Calculated properties

We ran r2SCAN meta-GGA on Zr2PtAl3 (space group P63/mmc) and found that its E_above_hull is 0.0 meV atom⁻¹, its cohesive energy is 5.53 eV atom⁻¹, its DOS at EF is 0.56 per eV per atom, its γ_band is 7.92 mJ/(mol K²), its theoretical density is 7.38 g cm⁻³ and its heat of formation with spin-orbit effects included is -0.891 eV atom⁻¹. We ran r²SCAN+rVV10 on SrCoSi (space group P4/nmm, #129) and found that its E_above_hull is 0.0 meV atom⁻¹, its cohesive energy is 4.34 eV atom⁻¹, its DOS at EF is 0.47 per eV per atom, its γ_band is 3.33 mJ/(mol K²) and its theoretical density is 4.30 g cm⁻³. We ran r2SCAN meta-GGA on SrMgRhGe2 (space group I-4m2, #119) and found that its E_above_hull is 115 meV atom⁻¹, its cohesive energy is 3.91 eV atom⁻¹, its DOS at EF is 0.65 per eV per atom, its γ_band is 7.65 mJ/(mol K²) and its theoretical density is 5.89 g cm⁻³. We ran r²SCAN+rVV10 on Sr10Bi3Sb3 (space group P-62m, #189) and found that its E_above_hull is 2 meV atom⁻¹, its cohesive energy is 3.37 eV atom⁻¹, its DOS at EF is 0.05 per eV per atom, its γ_band is 1.8 mJ/(mol K²), its theoretical density is 5.24 g cm⁻³ and its heat of formation with spin-orbit effects included is -1.147 eV atom⁻¹.